Calculated properties

Task: estimate the PET-OMat-S (machine-learned potential) result for Mg$_{2}$MnSe$_{3}$ in C2/m, No. 12.
Answer: unit cell volume (12 atoms) 248.3 Å³ and volume per atom 20.69 Å³